CuZrTiO5 [P212121], at 300 K; r2SCAN; lattice thermal conductivity κL of an individual 100 nm crystallite along the a axis 3.1 W m⁻¹ K⁻¹; lattice thermal conductivity along the b axis within a single 100 nm grain 2.9 W m⁻¹ K⁻¹; lattice thermal conductivity κL of an individual 100 nm crystallite along the c axis 2.1 W m⁻¹ K⁻¹
thortveitite-type Zn2P2O7, point defect C_O, site 2c at 0 0 0.5; HSE06; double donor level (+/2+) above Ev 1.11 eV; double donor level (+/2+) below Ec 4.83 eV; double acceptor level (2-/-) above Ev 3.25 eV; double acceptor level (2-/-) below Ec 2.68 eV
RhF3(01-12)/InTaO4(010) interface; r²SCAN+rVV10; interfacial work of separation 1.49 J m-2; closest atomic contact across the interface 2.09 Å; interfacial dipole 1.45 eV
a-Y–Si–O (21.8 at.% Y, 15.2 at.% Si and 63 at.% O); r²SCAN+rVV10 (remark: a learned potential made the glass); minimum thermal conductivity at room temperature (Cahill-Pohl model) 1.0 W m⁻¹ K⁻¹; Cahill-Pohl minimum thermal conductivity at high temperature 1.2 W m⁻¹ K⁻¹; compressional wave velocity 5.82 km/s; transverse speed of sound 3.09 km/s
Ba2ScP2 [C2/c, monoclinic], point defect N_i^{×}, 30-atom cell, from the pure elements; PBEsol; E_f -1.1 eV
RhAsSe [P213, cubic]; r²SCAN+D3(BJ); static k value 22
Mg2Ag2Ga3 [C2/m, monoclinic]; r2SCAN; resistivity–mean free path product along the worst axis 14.7 ×10⁻¹⁶ Ω m²
Nb2Si2O8(SO4) [Cc, monoclinic]; r2SCAN; E(VB) − E(VB−1) 0.15 eV
NiPd2Cu [Fm-3m, cubic]; r2SCAN; calculated VBM–CBM gap 0.0 eV
CsNiI3 [P63/mmc, hexagonal], (11-20) surface, I-terminated, with CsNiI beneath, from the bulk band edges; r²SCAN+U+rVV10; E_vac − E_CBM 4.1 eV
Hf0.233Mg0.767Rh [Pm-3m], random alloy; r2SCAN; mixing energy per atom (ΔE_mix) -151.4 meV per atom; Ω (regular solution model) -1.692 eV per shared site; crystal density 8.86 g/cc; excess volume over the linear Vegard interpolation between end members -0.1 %
ε-GaSe(0001) on ScAlN2(010) [wurtzite (10-10)]; r²SCAN+rVV10 with HSE06 band edges; valence band offset (GaSe relative to ScAlN2) -0.487 eV; conduction band offset (GaSe relative to ScAlN2) -2.92 eV
Li3Sc3HfS8 [R-3m, rhombohedral]; HSE06; calculated direct gap Eg^dir 2.32 eV; calculated Eg (with SOC) 2.26 eV; calculated Eg^dir (with SOC) 2.26 eV
TiPtSSe3 [Pm, monoclinic]; BEEF-vdW (remark: without LO-TO splitting); highest Γ-point phonon frequency 401 1/cm
Sc2TaB6 [P6/mmm, hexagonal]; r2SCAN; DOS(EF) 0.17 per eV per atom
L10 VRh; r2SCAN; L* (CIELAB colour) 86; a* value -1; b* value 2; CIE 1976 a,b chroma 2
orthorhombic SiS2, +1.5% uniaxial strain along [100]; r²SCAN+D3(BJ); calculated lowest direct bandgap 3.467 eV
K2PuO2Cl4 [C2/m, monoclinic]; r²SCAN+rVV10; valence-band effective DOS at room temperature 5.1e+19 cm^-3; energy separation to the next valence band of the same spin 0.45 eV; separation of the valence-band edges of the two spin channels 0.53 eV
Ni7PtSn8 [P-3m1]; PBEsol; bulk modulus B0 131 GPa
Ca5Ga6O14 [Cmc21, orthorhombic], point defect V_Ga, site 8b at 0.24 0.1 0.27, in the growth that favours it most; r²SCAN with HSE06 band edges; E_form (EF at midgap) 4.26 eV
C26H32B2N2P2 [P-1, triclinic]; r²SCAN+rVV10; 3p-projected electron count per P site in the occupied bands 2.5; barycentre of the filled part of the P 3p band referenced to the valence band edge Ev -3.85 eV; 2p-projected electron count per N site in the occupied bands 3.6; barycentre of the filled part of the N 2p band referenced to the valence band edge Ev -2.93 eV
CsRbPuBr6 [Cc, monoclinic]; r²SCAN+U; energy above the convex hull 6 meV per atom; crystal density 4.61 g/cc
In2ZrBr6 [P4/mnc, tetragonal]; r²SCAN+rVV10 (remark: has imaginary modes); minimum phonon frequency (negative if imaginary) -20 1/cm; maximum phonon frequency 255 1/cm; frequency of the highest longitudinal optical (LO) mode at the Γ point 255 1/cm
SrUO4 [R-3m, rhombohedral]; r2SCAN; lattice thermal conductivity along the a axis at room temperature from the Boltzmann transport equation with r2SCAN 8.16 W m⁻¹ K⁻¹; r2SCAN lattice thermal conductivity κL in the b direction at room temperature from the phonon Boltzmann equation 8.16 W m⁻¹ K⁻¹; lattice contribution to the c-axis thermal conductivity at room temperature from Boltzmann transport theory at the r2SCAN level 8.00 W m⁻¹ K⁻¹; MFP below which phonons contribute 50% of κ_lat at room temperature (r²SCAN, BTE) 19.7 nm; average lattice thermal conductivity κL at room temperature without isotope scattering (Boltzmann transport equation, r2SCAN) 8.12 W m⁻¹ K⁻¹; r2SCAN BTE 4ph share of heat-carrying phonon scattering at room temperature 4.2 %